Calculated properties

monoclinic SrY5Bi6 [C2/m, monoclinic]
functional: r2SCAN+rVV10
field gradient Vzz (Sr): 0.15 ×10²¹ V/m²
field gradient's asymmetry (Sr): 0.20
quadrupole coupling size (Sr): 1.07 MHz
highest NQR line (Sr): 0.178 MHz

MgCdO2 [I-42d]
functional: r2SCAN
field gradient Vzz (Mg): -0.32 ×10²¹ V/m²
field gradient's asymmetry (Mg): 0.00
quadrupole coupling size (Mg): 1.53 MHz
highest NQR line (Mg): 0.459 MHz
field gradient Vzz (Cd): 4.20 ×10²¹ V/m²
field gradient's asymmetry (Cd): 0.00